Calculated properties

Cd$_{8}$S$_{7}$Se (P3m1, No. 156) by Stillinger-Weber (force field) → unit cell volume 402.8 Å³, number of formula units Z 1, volume per atom 25.18 Å³